DFT results

Calculations on Y2NiPd3Ge4 [P-4m2, #115] with r2SCAN yield an yttrium electric field gradient (Vzz) of 3.00 ×10²¹ V/m², an EFG asymmetry parameter η at the Y site of 0.03, a nickel electric field gradient (Vzz) of -0.31 ×10²¹ V/m², an EFG asymmetry parameter η at the Ni site of 0.00, a magnitude of the Ni quadrupole coupling constant of 1.21 MHz and a highest ν_NQR(Ni) of 0.605 MHz.
With r2SCAN, we obtain for La2AgIn2 [C2/m, #12] a silver electric field gradient (Vzz) of 6.46 ×10²¹ V/m² and an EFG asymmetry parameter η at the Ag site of 0.18.
Calculations on Bi2Fe4O9 [Pbam] with r2SCAN+U yield a bismuth electric field gradient (Vzz) of -55.1 ×10²¹ V/m², an EFG asymmetry parameter η at the Bi site of 0.04, a magnitude of the Bi quadrupole coupling constant of 562 MHz and a highest ν_NQR(Bi) of 93.7 MHz.
With r2SCAN, we obtain for NbWMn4 [P-3m1, #164] a niobium electric field gradient (Vzz) of 4.27 ×10²¹ V/m², an EFG asymmetry parameter η at the Nb site of 0.94, a magnitude of the Nb quadrupole coupling constant of 33.0 MHz, a highest ν_NQR(Nb) of 5.09 MHz, a tungsten electric field gradient (Vzz) of 10.1 ×10²¹ V/m² and an EFG asymmetry parameter η at the W site of 0.59.
With r2SCAN, we obtain for Sr3Rh3As2 [Pnma] an arsenic electric field gradient (Vzz) of -3.93 ×10²¹ V/m², an EFG asymmetry parameter η at the As site of 0.47, a magnitude of the As quadrupole coupling constant of 29.6 MHz and a highest ν_NQR(As) of 15.3 MHz.
With r2SCAN, we obtain for Sr3NiSn3 [C2/m] a nickel electric field gradient (Vzz) of 1.57 ×10²¹ V/m², an EFG asymmetry parameter η at the Ni site of 0.18, a magnitude of the Ni quadrupole coupling constant of 6.15 MHz and a highest ν_NQR(Ni) of 3.09 MHz.
Calculations on BaCrF7 [P21/c] with r2SCAN+U yield a barium electric field gradient (Vzz) of -7.61 ×10²¹ V/m², an EFG asymmetry parameter η at the Ba site of 0.44, a magnitude of the Ba quadrupole coupling constant of 43.4 MHz, a highest ν_NQR(Ba) of 22.4 MHz, a chromium electric field gradient (Vzz) of 8.52 ×10²¹ V/m² and an EFG asymmetry parameter η at the Cr site of 0.54.
With r2SCAN, we obtain for Y4Mg5Zr [P4/mmm, #123] a zirconium electric field gradient (Vzz) of 2.21 ×10²¹ V/m², an EFG asymmetry parameter η at the Zr site of 0.98, a magnitude of the Zr quadrupole coupling constant of 9.40 MHz and a highest ν_NQR(Zr) of 2.50 MHz.